crystal & theory & cell volume (Z = 4) [Å³] & volume per atom [Å³] \\
\hline
CuAl2-type Ta2Ni & PBE & 188.8 & 15.73 \\